Calculated properties

Calculations on monoclinic C12H14N4O4Zn (C2/c) with r2SCAN+rVV10 yield a modulus of rigidity of 3.9 GPa, a modulus of elasticity of 10.8 GPa, a Poisson coefficient of 0.40, a density of 1.67 g/cm^3, an incompressibility K of 16.5 GPa and a universal anisotropy index (5G_V/GR + KV/KR − 6) of 1.2.